{"compound": "Sr2CaO3", "space_group": "P-3m1", "method": "r2SCAN+D4", "cell volume V [Å³]": 95.41, "number of formula units Z": 1, "volume per atom [Å³]": 15.90}
{"compound": "CaPdZn", "space_group": "Pnma", "method": "r²SCAN", "unit cell volume [Å³]": 239.0, "number of atoms in the cell": 12, "volume per atom [Å³]": 19.92}
{"compound": "VWSe2Te2", "space_group": "P-6m2", "method": "r2SCAN+rVV10", "cell volume (6 atoms) [Å³]": 138.6, "volume per atom [Å³]": 23.10}
{"compound": "TaSiC2", "space_group": "P-4m2", "method": "GGA-PBEsol", "volume of the conventional unit cell [Å³]": 48.99, "number of formula units Z": 1}
{"compound": "Tl2TeI2Cl4", "space_group": "I4/m", "method": "r2SCAN+rVV10", "conventional cell volume [Å³]": 576.2, "number of atoms in the cell": 18, "volume per atom [Å³]": 32.01}
{"compound": "Sm3Co2Ge4", "space_group": "C2/m", "method": "r²SCAN", "volume of the conventional unit cell (Z = 2) [Å³]": 355.0}
{"compound": "Mg3Pd3In", "space_group": "R-3m", "method": "DFT-LDA", "volume of the unit cell (hexagonal axes, 21 atoms) [Å³]": 362.5}
{"compound": "Ni5In2", "space_group": "Cccm", "method": "GGA-PBEsol", "volume of the unit cell (Z = 4) [Å³]": 367.3, "volume per atom [Å³]": 13.12}
{"compound": "LiCr3O2F6", "space_group": "P21/c", "method": "PBE+U", "cell volume V (Z = 2) [Å³]": 263.5}
{"compound": "Nb3NiSi3", "space_group": "C2/m", "method": "r²SCAN", "unit cell volume [Å³]": 406.6, "number of atoms in the cell": 28}
{"compound": "SiC2P4", "space_group": "Pn-3m", "method": "MS0", "unit cell volume [Å³]": 682.1, "number of atoms in the cell": 14}
{"compound": "Sc2TiInO6", "space_group": "R3", "method": "PET-OMat-S (machine-learned potential)", "cell volume (hexagonal axes, Z = 3) [Å³]": 360.6, "volume per atom [Å³]": 12.02}
{"compound": "ordered TaAlOBr0.5Cl3.5", "space_group": "P1", "method": "r2SCAN+rVV10", "conventional cell volume (14 atoms) [Å³]": 312.2, "volume per atom [Å³]": 22.30}
{"compound": "InGa3O6", "space_group": "Cm", "method": "SOGGA", "unit cell volume [Å³]": 227.6, "number of formula units Z": 2}
{"compound": "GeIr2O7", "space_group": "P2/m", "method": "r2SCAN+rVV10", "volume of the conventional unit cell (10 atoms) [Å³]": 101.6}
{"compound": "Gd2W3O12", "space_group": "P2_13", "method": "HSE", "unit cell volume (68 atoms) [Å³]": 1586}
{"compound": "Cu2HgSnS4", "space_group": "I-42m", "method": "r2SCAN+rVV10", "unit cell volume (Z = 2) [Å³]": 336.5, "volume per atom [Å³]": 21.03}
{"compound": "BaPtPb3", "space_group": "I4mm", "method": "PET-OMat-S (machine-learned potential)", "unit-cell volume (10 atoms) [Å³]": 309.9}
{"compound": "LuPd5Al4", "space_group": "P4/mmm", "method": "r2SCAN+SOC", "conventional cell volume (10 atoms) [Å³]": 152.2}
{"compound": "MgSnO2", "space_group": "P4mm", "method": "vdW-DF2", "volume of the unit cell (4 atoms) [Å³]": 79.09}
{"compound": "V2PdC", "space_group": "P6_3/mmc", "method": "r²SCAN", "unit cell volume (8 atoms) [Å³]": 93.76}
{"compound": "Cs2PbF6", "space_group": "P-3m1", "method": "HSE", "cell volume (9 atoms) [Å³]": 187.6}
{"compound": "SiSn", "space_group": "R-3m", "method": "PBE+D3", "unit cell volume (hexagonal axes, 12 atoms) [Å³]": 332.8}
{"compound": "ordered AlP0.25As0.75", "space_group": "I-42m", "method": "GGA-PBEsol", "unit cell volume [Å³]": 356.4, "number of atoms in the cell": 16, "volume per atom [Å³]": 22.28}
{"compound": "K2BeVF6", "space_group": "Fm-3m", "method": "r2SCAN+U", "cell volume V [Å³]": 468.4, "number of atoms in the cell": 40}
{"compound": "Na4CuBr5", "space_group": "R3m", "method": "DFT-LDA", "unit-cell volume (hexagonal axes) [Å³]": 858.9, "number of atoms in the cell": 30}
{"compound": "PbCl2", "space_group": "P2_1/m", "method": "LAK", "cell volume (6 atoms) [Å³]": 184.3}
{"compound": "BaNiPb3", "space_group": "I4mm", "method": "vdW-DF-C09", "unit cell volume (Z = 2) [Å³]": 275.3, "volume per atom [Å³]": 27.53}
{"compound": "Ba2SrLaRuZnO8", "space_group": "Amm2", "method": "r²SCAN", "unit cell volume [Å³]": 414.0, "number of atoms in the cell": 28, "volume per atom [Å³]": 14.79}
{"compound": "Cr5O2(PO4)2", "space_group": "P-1", "method": "r2SCAN+U", "unit cell volume (Z = 1) [Å³]": 207.9}
{"compound": "Sn4Ge3C", "space_group": "P-43m", "method": "PET-MAD-S 1.6 (machine-learned potential)", "conventional cell volume [Å³]": 200.9, "number of formula units Z": 1}
{"compound": "C6H8N2O2S", "space_group": "P-1", "method": "r2SCAN+rVV10", "unit-cell volume [Å³]": 700.7, "number of atoms in the cell": 76}